Calculated properties

## α-quartz-type GaAsO4
r2SCAN meta-GGA results
unit cell volume (Z = 3): 247.5 Å³

## Cs2KNiF6 in I4/mmm
r2SCAN+U results
unit cell volume: 355.4 Å³
number of formula units Z: 2

## GaV3Ta2 in P63/mmc, no. 194
r2SCAN meta-GGA results
unit cell volume: 178.7 Å³
number of formula units Z: 2

## ZnTaTi2 in P4/mmm, no. 123
r2SCAN meta-GGA results
unit cell volume (Z = 1): 66.64 Å³
volume per atom: 16.66 Å³

## V2SiMoC4 in P3m1, no. 156
BLYP results
unit cell volume: 97.58 Å³
number of formula units Z: 1
volume per atom: 12.20 Å³

## rutile CoF2
vdW-DF3-opt2 results
unit cell volume (6 atoms): 69.48 Å³

## AlVO3 in P63/mmc, no. 194
MACE-MPA-0 (machine-learned potential) results
unit cell volume (10 atoms): 100.2 Å³

## Au3Cs in R-3m, no. 166
r2SCAN meta-GGA results
unit cell volume (hexagonal axes): 375.2 Å³
number of atoms in the cell: 12

## PbAg2GeSe4 in Ama2, no. 40
r2SCAN meta-GGA results
unit cell volume (Z = 4): 823.2 Å³

## ZrSc2Ba3S9 in P-3m1, no. 164
MACE-MPA-0 (machine-learned potential) results
unit cell volume (Z = 1): 384.5 Å³

## AlAu2La in R-3m, no. 166
PET-OMat-S (machine-learned potential) results
remark: doubtful: it relaxed to a cell whose proportions differ from the given one's by over 8%
unit cell volume (hexagonal axes): 273.8 Å³
number of atoms in the cell: 12

## VNb6TaSe4 in I4mm, no. 107
r2SCAN+D3(BJ) results
unit cell volume (24 atoms): 442.2 Å³
volume per atom: 18.43 Å³

## tetragonal GeS2 in I-42d, no. 122
MS2 results
unit cell volume: 290.4 Å³
number of atoms in the cell: 12

## Zn5Ni6Sb2 in R-3m, no. 166
r2SCAN meta-GGA results
unit cell volume (hexagonal axes, 39 atoms): 565.9 Å³
volume per atom: 14.51 Å³

## BiYTl2S4 in P2/m, no. 10
DFT (PBEsol) results
unit cell volume (Z = 1): 205.4 Å³
volume per atom: 25.67 Å³

## perovskite MgCNi3
MACE-MPA-0 (machine-learned potential) results
unit cell volume: 55.35 Å³
number of formula units Z: 1

## Sn3Ge2SiN8 in Pm, no. 6
DFT (PBEsol) results
unit cell volume: 196.9 Å³
number of formula units Z: 1
volume per atom: 14.06 Å³

## Ti6N2H in P-31m, no. 162
r2SCAN meta-GGA results
unit cell volume: 110.2 Å³
number of atoms in the cell: 9

## Os2SrO6 in P-31m, no. 162
HSE06 hybrid DFT results
unit cell volume: 126.1 Å³
number of formula units Z: 1

## RaSrCu2O4 in P4/mmm
r2SCAN+U results
unit cell volume: 116.9 Å³
number of atoms in the cell: 8

## PtNi in R-3m, no. 166
DFT (PBE) results
unit cell volume (hexagonal axes): 81.36 Å³
number of formula units Z: 3
volume per atom: 13.56 Å³

## rosiaite (PbSb2O6)
PET-OMat-S (machine-learned potential) results
unit cell volume: 137.5 Å³
number of atoms in the cell: 9
volume per atom: 15.28 Å³

## Ga2SiTe in I-42d
r2SCAN+rVV10 results
unit cell volume (16 atoms): 408.5 Å³
volume per atom: 25.53 Å³

## Ni3Ge2 in R-3m
r2SCAN meta-GGA results
unit cell volume (hexagonal axes): 388.5 Å³
number of formula units Z: 6